A neutral $\mathrm{V_{Ta}}$ center (site 4 of 5) in MoTa$_{14}$W in P4/mmm, No. 123 (32 atoms per supercell, pure elements as reference) was studied in r2SCAN+SOC, where its E$_{form}$ equals 3.4 eV.
Within r²SCAN, S$_6$SrW$_2$ in C2/m, No. 12 is found to have a volumetric mass density of 5.008 g/cm³, a mean nearest-neighbor separation of 2.400 Å, an a of 6.002 Å, a length of lattice vector b of 10.64 Å, a cell parameter along the c axis of 6.772 Å and an interaxial angle β in the conventional cell of 96.71 deg.
Within r²SCAN, AgCu$_3$ in C2/m, No. 12 is found to have a real relative permittivity (n² − k²) at 633 nm of -11 and an imaginary part of the relative permittivity at 633 nm of 6.3.
BaO$_8$PdV$_2$ in P$\bar{3}$, No. 147 was studied in r²SCAN, where its bulk modulus equals 44 GPa.
YPdHgGe2 in I-4m2 was studied in PBEsol, where its lowest zone-center optical phonon frequency (negative if imaginary) equals 49.08 1/cm.
Within r2SCAN+rVV10, Sr2Pd3Bi2 in C2/m is found to have a second-order elastic constant C$_{44}$ of 21.4 GPa, a second-order elastic constant C$_{55}$ of 16.1 GPa, a second-order elastic constant C$_{66}$ of 16.7 GPa, a second-order elastic constant C$_{15}$ of 1.1 GPa, a second-order elastic constant C$_{25}$ of -7.4 GPa and a second-order elastic constant C$_{35}$ of -0.5 GPa.
a-BC (atomic ratio B:C = 55:45, ρ = 1.719 g/cm³) was studied in r2SCAN+rVV10 (remark: a learned potential made the glass), where its harmonic heat capacity at 500 K equals 1.55 J g⁻¹ K⁻¹ and its harmonic heat capacity at 600 K equals 1.70 J g⁻¹ K⁻¹.
a-Si–Al–B–O (20.1 at.% Si, 10.8 at.% Al, 5 at.% B and 64 at.% O) was studied in r2SCAN+rVV10 (remark: a learned potential made the glass), where its specific mass equals 2.37 g/cm³.